| crystal | symmetry | method | result |
|---|---|---|---|
| MoCu4 | R-3m, #166 | MACE-MPA-0 (machine-learned potential) | unit cell volume (hexagonal axes, Z = 3) 193.4 Å³ |
| Ra6Se5S | C2/m | r²SCAN+rVV10 | unit cell volume 930.2 Å³; number of formula units Z 2 |
| La3InSn6 | Cmmm | DFT (r2SCAN) | unit cell volume (20 atoms) 575.6 Å³ |
| V4Mo3Ni | P4/mmm, #123 | DFT (r2SCAN) | unit cell volume 110.9 Å³; number of atoms in the cell 8; volume per atom 13.86 Å³ |
| Ti3Pt2Zn2 | Cmmm | DFT (r2SCAN) | unit cell volume (14 atoms) 211.4 Å³ |
| sodium metaborate | Pnma, #62 | DFT (r2SCAN) | unit cell volume (Z = 4) 180.5 Å³ |
| Ni3In2S2 | R-3m, #166 | r²SCAN+rVV10 | unit cell volume (hexagonal axes, Z = 3) 332.4 Å³ |
| ScIr2In | Fm-3m, #225 | DFT-PBEsol | unit cell volume (Z = 4) 258.9 Å³ |
| Fe | I-43m | MEAM (force field) | unit cell volume 693.1 Å³; number of atoms in the cell 58 |
| strontia | P4/nmm, #129 | r²SCAN+rVV10 | unit cell volume 65.03 Å³; number of formula units Z 2 |
| YPdAgGe2 | I-4m2, #119 | DFT-PBEsol | unit cell volume (10 atoms) 183.3 Å³ |
| ZnHgSe2 | Cmmm, #65 | Stillinger-Weber (force field) | unit cell volume 442.2 Å³; number of formula units Z 4 |
| YSc3Pd4 | P4/mmm | DFT (r2SCAN) | unit cell volume 150.2 Å³; number of atoms in the cell 8 |
| Zr2Hg | I4/mmm, #139 | DFT (r2SCAN) | unit cell volume 134.5 Å³; number of atoms in the cell 6 |
| Sc3ZrO6 | P21/m, #11 | DFT (r2SCAN) | unit cell volume (Z = 2) 221.4 Å³ |
| Na2CdF6 | Fm-3m, #225 | DFT (r2SCAN) | unit cell volume 489.5 Å³; number of formula units Z 4 |